Simulation summary

formula & space group & case & method & paramagnet's gap by DMFT [eV] & mass enhancement by DMFT & electronic heat capacity coefficient γ by DMFT, per formula unit [mJ/(mol K²)] & paramagnet's largest lasting local moment along one axis by DMFT [μB] & largest instantaneous local moment along one axis by DMFT [μB] & experiment \\
\hline
L10 NiPt & P4/mmm, No. 123 & double counting: fixed, bands: r2scan, kelvin: 600 & r²SCAN+DMFT at 600 K with a fixed double counting, paramagnetic & 0.0 & 1.48 & 9.1 & 0.23 & 1.05 & Pt0.5Ni0.5 (alloy, disordered fcc, Fm-3m): band gap = 0 eV (a metal, no gap), Sommerfeld coefficient = 12.81 mJ/(mol K²) (polycrystal, disordered, low-temperature specific heat) \\